## K₃Cs₃Te₄Se₂ (P-62m, #189)
r2SCAN+rVV10 results
absolute value of eQV_zz/h at the potassium nucleus: 0.635 MHz
highest nuclear quadrupole resonance frequency of potassium: 0.320 MHz
principal EFG component Vzz at the Te site: 87.6 ×10²¹ V/m²
(Vxx − Vyy)/Vzz at the Te site: 0.00
principal EFG component Vzz at the Se site: 60.7 ×10²¹ V/m²
(Vxx − Vyy)/Vzz at the Se site: 0.00

## Sc2Cu2Zn3 (C2/m)
r2SCAN results
⟨V_Bader⟩(Sc): 11.8 Å3
⟨V_Bader⟩(Cu): 17.9 Å3
⟨V_Bader⟩(Zn): 16.9 Å3